Simulation summary

| crystal | space group | system | functional | remark | result |
|---|---|---|---|---|---|
| LaNi2Al | P63/mmc | - | r²SCAN | - | states at the Fermi level 0.71 per eV per atom |
| Mo1 Rh2 W1 | Pmm2 | - | r²SCAN | - | bulk modulus 300 GPa |
| Br4 C6 Na1 O2 | P2_1/c | - | r2SCAN+rVV10 | - | mean phonon frequency (Na) 166 cm-1; mean phonon frequency (C) 834 cm-1; mean phonon frequency (O) 491 cm-1; mean phonon frequency (Br) 132 cm-1 |
| Ca1 Cs1 P1 | P4/nmm | - | GGA-PBEsol | without LO-TO splitting | highest zone-center phonon frequency 244 cm-1 |
| In2 O9 Rh1 V1 Zn2 | Cmcm | - | HSE | - | scattering efficiency of the strongest Raman line above 50 cm⁻¹ in HSE06 375.5 10⁻⁹ per cm and steradian; scattering efficiency of all the Raman lines above 50 cm⁻¹, longitudinal ones aside, in HSE06 1335.0 10⁻⁹ per cm and steradian; share of the strongest Raman line in the spectrum's area, in HSE06 28 %; highest vibration at Γ, without the longitudinal shift, in HSE06 892 cm⁻¹ |
| Ga1 Ta1 V1 | Imma | - | r²SCAN | - | nearest neighbours (V–V) 2.48 Å; nearest neighbours (V–Ga) 2.53 Å; nearest neighbours (Ta–Ga) 2.92 Å |
| tolbachite (CuCl2) | C2/m | - | r2SCAN+rVV10 | - | rms displacement along one axis at 298 K (Cu) 0.139 Å; rms displacement along one axis at 298 K (Cl) 0.138 Å |
| K4 Se1 Te1 | P4/mmm | - | GGA-PBEsol | - | lowest optical phonon at the zone centre (negative if imaginary) 65.30 cm⁻¹; mean electronic relative permittivity 3.467; mean lattice thermal conductivity at 300 K 1.710 W/(m K); lattice thermal conductivity across the c axis at 300 K 1.779 W/(m K); lattice thermal conductivity along the c axis at 300 K 1.572 W/(m K); mean lattice thermal conductivity at 300 K with a single isotope of each element 1.723 W/(m K) |
| Ge7 Si1 | P-4m2 | uniaxial [001] strain of +3% | AM05 | - | volume 23 Å³/atom |
| Au2 Sb1 | C2/m | - | r²SCAN | - | elastic constant (C11) 110 GPa; elastic constant (C12) 103 GPa; elastic constant (C13) 82.1 GPa; elastic constant (C22) 124 GPa; elastic constant (C23) 78.2 GPa; elastic constant (C33) 105 GPa |
| Al1 Nb1 Pd2 | P4/mmm | pressure: 8 GPa | GGA-PBEsol | - | lowest optical phonon at the zone centre (negative if imaginary) 126.0 cm⁻¹ |
| Ir1 Ni1 Ta2 | P4/mmm | - | r²SCAN | - | plasma frequency 6.27 eV; rms Fermi velocity 5.57 ×10⁵ m/s; resistivity times mean free path 7.67 ×10⁻¹⁶ Ω m²; lowest plasma frequency 6.18 eV; highest plasma frequency 6.45 eV; resistivity times mean free path along best axis 7.57 ×10⁻¹⁶ Ω m² |
| Ga | P-1 | - | r²SCAN | - | electrons per atom (filled shells, Ga 4s) 1.1; band centre from the Fermi level (filled shells, Ga 4s) -5.67 eV; electrons per atom (filled shells, Ga 4p) 1.8; band centre from the Fermi level (filled shells, Ga 4p) -4.13 eV |
| Fe1 O6 Os1 Ra1 | P312 | - | r2SCAN+U shifted to the HSE06 gap | - | calculated onset above band gap 0.01 eV; onset of direct absorption at 10 per μm 2.45 eV; direct absorption at 589 nm 3.4 per μm; efficiency of an ideal solar cell 0.5 μm thick by direct absorption 29.9 % |
| Zr6CON2 | R3 | - | r²SCAN | - | absorption of a small sphere in water (400 to 700 nm) 16 μm²/μm³; absorption of a small sphere in water (700 to 1350 nm) 6.8 μm²/μm³ |
| Ge2 Ni1 Y1 Zn1 | I-4m2 | - | PBEsol+DMFT | - | calculated band gap 0.0 eV |
| Ti5Mo | P-1 | - | r²SCAN | - | plasma frequency 3.11 eV; rms Fermi velocity 2.40 ×10⁵ m/s; resistivity times mean free path 13.1 ×10⁻¹⁶ Ω m²; lowest plasma frequency 2.41 eV; highest plasma frequency 3.63 eV; resistivity times mean free path along best axis 9.75 ×10⁻¹⁶ Ω m² |
| SrLa2ZrO6 | R3 | at 600 K | r²SCAN | - | median free path (heat carriers) 31 nm; median speed (heat carriers) 2.9 km/s; median lifetime (heat carriers) 9.1 ps |
| Hf2 N2 S1 | P-3m1 | Al atom occupying a Hf lattice site | HSE | - | transition level above valence band (0/-1) 0.01 eV; transition level below conduction band (0/-1) 1.75 eV |
| As2 Br2 Hg3 Zn1 | Pc | wavelength: 355, thickness: 2000, diameter: 80, bias: 5, gap: HSE06, bands: semilocal | AMSET (on r2SCAN's bands) | - | mobility of electrons in the photodiode 39.4 cm²/(V s); mobility of holes in the photodiode 1.5 cm²/(V s) |
| zirconium diarsenide | Pnma | hole carriers | HSE06 + spin-orbit coupling | - | Seebeck coefficient at 600 K (doping 1e+18 per cm³) -8 μV/K; Seebeck coefficient at 600 K (doping 1e+19 per cm³) -8 μV/K; Seebeck coefficient at 600 K (doping 1e+20 per cm³) -4 μV/K; Seebeck coefficient at 600 K (doping 1e+21 per cm³) 30 μV/K |
| Al1 As1 Ga1 P1 | P3m1 | - | BEEF-vdW | - | mean electron effective mass 0.09 m_e |
| BaAu4In2 | I4/mcm | - | r²SCAN | - | volume 23 Å³/atom |
| Sc2BiTe | Pbcm | (211) surface | GGA-PBEsol | - | work function 3.0 eV |
| Ag4CaP2 | R-3m | - | PET-OMat-S (machine-learned potential) | - | elastic constant C44 20.60 GPa; Poisson's ratio (Hill average) 0.364; longitudinal speed of sound in a polycrystal 3.812 km/s; transverse speed of sound in a polycrystal 1.762 km/s; elastic Debye temperature 221.3 K |
| La1 Pd1 Pt1 Sr1 | Amm2 | - | r²SCAN | - | unscreened plasma energy of free electrons 3.90 eV; least unscreened plasma energy over polarisations 3.46 eV; lowest plasmon 10.14 eV; sunlight absorbed by an opaque piece 50 %; daylight through a 10 nm film 35 %; width of hyperbolic range 0.00 eV |
| Co1 Cu1 Y2 | P2_1/m | - | r²SCAN | - | shear modulus 20.9 GPa; Young's modulus 56.5 GPa; Poisson ratio 0.35; density 5.88 g/cm³; hydrostatic bulk modulus 62.2 GPa; universal anisotropy index 0.55 |
| B11 Li6 O22 Rb5 | C2 | - | r²SCAN | - | formation energy -2.5 eV/atom |
| MgScAgNi | F-43m | - | r²SCAN | - | density of states within about 0.2 eV of the Fermi level 0.646 states/eV per atom; mean Fermi velocity 5.556 10⁵ m/s; Drude plasma energy (mean over directions) 5.808 eV; resistivity times mean free path, ρλ (mean over directions) 8.844 10⁻¹⁶ Ω m² |
| B2 C1 Nd1 Ni2 | I4/mmm | - | r²SCAN | - | resistivity times mean free path along worst axis 19.9 ×10⁻¹⁶ Ω m² |
| alpha-BaZn2P2 | - | - | r²SCAN | - | calculated least direct gap 0.62 eV |
| y-YDS | - | negative charge carriers (e⁻) | r2SCAN + spin-orbit coupling | - | highest power factor over relaxation time (300 K) 2.9 ×10¹⁰ W/(m K² s); highest power factor over relaxation time (600 K) 7.4 ×10¹⁰ W/(m K² s); highest power factor over relaxation time (900 K) 12 ×10¹⁰ W/(m K² s) |